Simulation summary

Li2ZnH4 (space group Pnma) was studied in DFT-r2SCAN, where its splitting of the top two valence bands equals 0.00 eV.
MgCdIn4S8 (space group R3m) was studied in DFT-r2SCAN, where its splitting of the top two valence bands equals 0.00 eV.
Li7H5O (space group Cmcm) was studied in DFT-r2SCAN, where its splitting of the top two valence bands equals 0.00 eV.
Within r²SCAN+rVV10, C28H34N4 (space group P-1) is found to have a splitting of the top two valence bands of 0.14 eV.
Ca3C3Se (space group P-6m2) was studied in DFT-r2SCAN, where its splitting of the top two valence bands equals 0.00 eV.
Within r²SCAN+rVV10, C3H4N4 (space group P2_1/c) is found to have a splitting of the top two valence bands of 0.00 eV.
Within r²SCAN+rVV10, CaSe2 (space group C2/c) is found to have a splitting of the top two valence bands of 0.32 eV.
BaCaSn (space group P6_3mc) was studied in DFT-r2SCAN, where its splitting of the top two valence bands equals 0.21 eV.
La6O8Se (space group R-3) was studied in DFT-r2SCAN, where its splitting of the top two valence bands equals 0.06 eV.
Cs3Ru2Cl9 (space group P6_3/mmc) was studied in r²SCAN+rVV10, where its splitting of the top two valence bands equals 0.00 eV.
Within r²SCAN+rVV10, sulfuric acid monohydrate (space group P2_12_12_1) is found to have a splitting of the top two valence bands of 0.00 eV.
Within r²SCAN+rVV10, Cs5BiO4F2 (space group Amm2) is found to have a splitting of the top two valence bands of 0.02 eV.
Within r²SCAN+rVV10, C14H10BrNS (space group P-1) is found to have a splitting of the top two valence bands of 0.00 eV.
Within DFT-r2SCAN, RbGaPH (space group P3m1) is found to have a splitting of the top two valence bands of 0.00 eV.
Within DFT-r2SCAN, NaMg4V3O12 (space group I-42d) is found to have a splitting of the top two valence bands of 0.00 eV.
Within DFT-r2SCAN, beryllium oxide (space group I4/m) is found to have a splitting of the top two valence bands of 0.04 eV.
Within r²SCAN+rVV10, C16H14ClNO4 (space group P-1) is found to have a splitting of the top two valence bands of 0.00 eV.
C16H18N2Zn (space group P-1) was studied in r²SCAN+rVV10, where its splitting of the top two valence bands equals 0.06 eV.
C7H4Ag2O6S (space group P-1) was studied in r²SCAN+rVV10, where its splitting of the top two valence bands equals 0.12 eV.
Rb3V5O14 (space group P31m) was studied in DFT-r2SCAN, where its splitting of the top two valence bands equals 0.01 eV.
KPd2O3 (space group R-3m) was studied in DFT-r2SCAN, where its splitting of the top two valence bands equals 0.00 eV.
Rb3K4AgF8 (space group C2/m) was studied in DFT-r2SCAN, where its splitting of the top two valence bands equals 0.25 eV.
Within r²SCAN+rVV10, C17H22O5S (space group P1) is found to have a splitting of the top two valence bands of 0.18 eV.
TiFeRhAl (space group F-43m) was studied in DFT-r2SCAN, where its splitting of the top two valence bands equals 0.00 eV.